Computed values

At the TM level, In2Ag3 (P-3m1) shows a unit cell volume (5 atoms) of 102.5 Å³ and a volume per atom of 20.50 Å³.
At the LAK level, Cu2Zr2Si2AsP (P4mm) shows a unit cell volume (8 atoms) of 129.1 Å³ and a volume per atom of 16.14 Å³.
At the DFT (PBE) level, YLuO3 (P3m1) shows a unit cell volume of 66.95 Å³, a number of formula units Z of 1 and a volume per atom of 13.39 Å³.
At the r2SCAN meta-GGA level, cubic lithium sulfide shows a unit cell volume (Z = 4) of 184.2 Å³.
At the r²SCAN+rVV10 level, Bi3AlInCu3 (P4/nmm) shows a unit cell volume (Z = 2) of 349.0 Å³ and a volume per atom of 21.81 Å³.
According to HSE06 hybrid DFT, distorted inverse spinel lithium copper vanadate has a unit cell volume (Z = 4) of 287.8 Å³.
At the Stillinger-Weber (force field) level, Zn8HgCdSe6Te4 (C2) shows a volume of the unit cell of 1038 Å³, a number of atoms in the cell of 40 and a volume per atom of 25.96 Å³.
According to DFT-LDA, AgBa2LiAs2 (P-6m2) has a unit-cell volume (Z = 1) of 154.7 Å³ and a volume per atom of 25.78 Å³.
At the r2SCAN meta-GGA level, LaPt2BeSi (I4mm) shows a unit cell volume of 174.9 Å³ and a number of formula units Z of 2.
According to Stillinger-Weber (force field), HgZn4S2Te3 (R3m) has a volume of the conventional unit cell (hexagonal axes, 30 atoms) of 770.6 Å³ and a volume per atom of 25.69 Å³.
According to DFT (PBE), VNbO4 (Imm2) has a unit cell volume (12 atoms) of 217.0 Å³ and a volume per atom of 18.08 Å³.
According to r2SCAN meta-GGA, Ta2Tl2SiBAsO12 (P212121) has a cell volume of 1021 Å³, a number of formula units Z of 4 and a volume per atom of 13.43 Å³.
At the r²SCAN+U level, Ni3SbP4O16 (Pm) shows a unit-cell volume (Z = 1) of 266.2 Å³.
According to PET-OMAD-S (machine-learned potential), Mg2STe (P4/mmm) has a unit cell volume of 87.26 Å³ and a number of formula units Z of 1.
According to DFT (PBE), Pt3Pb2TeS (R3m) has a unit cell volume (hexagonal axes, 21 atoms) of 500.4 Å³.
According to r2SCAN meta-GGA, Zn2Co (I4/mmm) has a unit cell volume (6 atoms) of 90.30 Å³.